Simulation summary

According to r2SCAN meta-GGA, monoclinic Ga₂Si₂S₇ (C2/m) has a conventional cell volume of 478.1 Å³ and a number of formula units Z of 2. According to MACE-MPA-0 (machine-learned potential), triclinic Cd₃As₂O₈ (P-1) has a unit cell volume of 199.8 Å³ and a number of formula units Z of 1. At the DFT (PBEsol) level, InAl3As3N (Pm) shows a unit cell volume (8 atoms) of 160.5 Å³. According to DFT (PBEsol), hexagonal GaPt₂Zr (P6₃/mmc) has a unit-cell volume of 135.4 Å³, a number of atoms in the cell of 8 and a volume per atom of 16.93 Å³. At the r2SCAN meta-GGA level, RbRaF6 (P3) shows a cell volume (24 atoms) of 421.6 Å³. According to rSCAN, SbAlP2 (P3m1) has a unit cell volume (Z = 1) of 106.0 Å³. At the PBE+U level, LiPdVO4 (Imma) shows a unit-cell volume (Z = 4) of 386.1 Å³. According to HSE06 hybrid DFT, tetragonal calcium magnesium oxide (CaMgO₂) (P4/nmm) has a unit cell volume (8 atoms) of 101.5 Å³.